r2SCAN+rVV10 run on Cs2InCrCl6 in Fm-3m (remark: not the ground state) finished: net magnetic moment = 3.0 μB per formula unit
DFT (PBEsol) run on Co₂RhRu in P2/m (remark: another spin order may be lower) finished: magnetic moment per formula unit = 4.29 μB
r2SCAN+D3(BJ) run on PtVSSe₃ in P3m1 (remark: another spin order may be lower) finished: magnetic moment = 1.23 μB per formula unit
DFT (r2SCAN) run on KSCN (potassium rhodanide) in Pbcm finished: net magnetic moment = 0.00 μB per formula unit
hybrid DFT (HSE06) run on Pr2Si2O7 in P-1 (remark: 4f moments left out) finished: magnetic moment = 0.00 μB/formula unit
r2SCAN+rVV10 run on Sn₂Te₃ in Pnma finished: magnetic moment per formula unit = 0.00 μB
r2SCAN+rVV10 run on BaRa₂I₆ in I4/mmm finished: net moment = 0.00 μB/formula unit
DFT (r2SCAN) run on Al₂Ir₄Zr₂Ba in P4/nmm finished: M_tot = 0.00 μB per formula unit
DFT (r2SCAN) run on TiVHfO₆ in P3m1 (remark: another spin order may be lower) finished: total magnetic moment = 1.00 μB/formula unit
r2SCAN+rVV10 run on La₃BaSbTe₃ in R3m finished: magnetic moment per formula unit = 0.00 μB
DFT (r2SCAN) run on VSc₃Mg₂S₈ in R-3m finished: total spin moment = 0.00 μB per formula unit
DFT (PBE) run on NiCoHfSi₂ in I-4m2 (remark: other calculations of this phase find no net moment) finished: magnetic moment = 0.63 μB/formula unit
WC run on Ni₂Pd₃Fe₃ in Pmmm finished: net magnetic moment = 11.2 μB per formula unit
DFT (PBE) run on TiNbV4 in F-43m finished: magnetic moment = 0.00 μB per formula unit
DFT (PBEsol) run on GaZnCr₂ in I4/mmm (remark: doubtful) finished: magnetic moment = 0.00 μB/formula unit
DFT (PBEsol) run on Sn₆Fe₆Nb in P6/mmm (remark: another spin order may be lower) finished: total magnetic moment = 13.30 μB per formula unit
r2SCAN+rVV10 run on Sn₂Ni₂NbSc in R3m finished: magnetic moment = 0.00 μB per formula unit
r2SCAN+U run on Sr2CeO4 in Pbam finished: total magnetic moment = 0.00 μB per formula unit
DFT (r2SCAN) run on NiYCa in Cmcm finished: total magnetization per formula unit = 0.00 μB
DFT (r2SCAN) run on TlZnPO4 in P21 finished: net magnetic moment = 0.00 μB/formula unit
DFT (PBE) run on TiFe6Si6 in P6/mmm finished: net magnetic moment = 7.69 μB/formula unit
rev-vdW-DF2 run on FeTe2 in P63/mmc (remark: another spin order may be lower) finished: magnetic moment per formula unit = 1.60 μB
hybrid DFT (HSE06) run on Tl2CeCu2Se4 in C2/m finished: net moment per formula unit = 0.00 μB
DFT (r2SCAN) run on PdZrB in P321 finished: net magnetic moment = 0.00 μB per formula unit
hybrid DFT (HSE06) run on CuP₂MoSe₆ in C2/m (remark: another spin order may be lower) finished: M_tot = 0.67 μB per formula unit
DFT (r2SCAN) run on Ti7B10C2 in R-3m finished: net magnetic moment = 0.00 μB/formula unit
DFT (r2SCAN) run on In₂Th₉As₈ in R-3m finished: total magnetic moment = 0.00 μB/formula unit
DFT (r2SCAN) run on InAu₃Ag₃ in Cm finished: net moment = 0.00 μB/formula unit
DFT (PBEsol) run on Cu₃Co in R-3m (remark: other calculations of this phase find no net moment) finished: total spin moment per formula unit = 1.45 μB
DFT (PBE) run on Cr₂ScLiO₄ in Pmmm finished: total magnetic moment = 0.00 μB per formula unit
DFT (r2SCAN) run on Be₃MnSe₄ in P-43m (remark: not the ground state) finished: magnetic moment = 5.00 μB per formula unit
DFT (r2SCAN) run on Ag₃As₂O₇ in P-42₁m finished: magnetic moment = 0.00 μB/formula unit